First-principles data

According to r2SCAN meta-GGA, La3PtCu2In3 (space group P-62m) has a plasma frequency of 2.84 eV, a rms Fermi velocity of 3.44 ×10⁵ m/s, a resistivity times mean free path of 22.1 ×10⁻¹⁶ Ω m², a lowest plasma frequency of 2.53 eV, a highest plasma frequency of 3.38 eV and a resistivity times mean free path along best axis of 14.7 ×10⁻¹⁶ Ω m². According to r2SCAN meta-GGA, cubic Y3Tl (space group #221) has a bulk modulus of 49 GPa.